Compound	Symmetry	Theory	Result
ScMg2	I4/mmm	r²SCAN	average partial charge on scandium by Bader partitioning 0.79 e; average partial charge on magnesium by Bader partitioning -0.40 e
orthorhombic Au4Sn3Bi	Cmmm	r²SCAN	DOS at the Fermi level 0.44 per eV per atom